1. Co2NiV [R-3m]: MACE-MPA-0 (machine-learned potential) unit-cell volume (hexagonal axes, 36 atoms) 398.6 Å³, volume per atom 11.07 Å³
2. CuSb [Fm-3m]: SCAN+rVV10 unit-cell volume 151.4 Å³, number of formula units Z 4
3. HgIn2Te4 [C2]: DFT-PBEsol unit-cell volume 482.0 Å³, number of formula units Z 2
4. AgCaLaMg [P4mm]: r2SCAN+SOC unit-cell volume (4 atoms) 115.1 Å³
5. BaZnGa2Al [I-4m2]: PET-MAD-S 1.6 (machine-learned potential) unit-cell volume (Z = 2) 221.6 Å³
6. CoO2Rb [C2]: r2SCAN+U unit-cell volume (32 atoms) 525.1 Å³
7. Ba2NaOs6Si6Y2 [I4/mmm]: DFT-r2SCAN unit-cell volume (Z = 2) 740.9 Å³
8. BaLa23V7BO48 [Pm]: DFT-HSE06 unit-cell volume (80 atoms) 1269 Å³, volume per atom 15.86 Å³
9. Au2Cu3Sn [C2/m]: PET-OMAD-S (machine-learned potential) unit-cell volume (Z = 2) 182.8 Å³, volume per atom 15.23 Å³
10. Cr3Si-type Nb3Rh: DFT (LDA) unit-cell volume 130.0 Å³, number of atoms in the cell 8
11. MoNiO6Ti [P2/c]: r2SCAN+U unit-cell volume (72 atoms) 756.7 Å³
12. AlGa2N3 [Imm2]: DFT-HSE06 unit-cell volume 132.5 Å³, number of atoms in the cell 12, volume per atom 11.04 Å³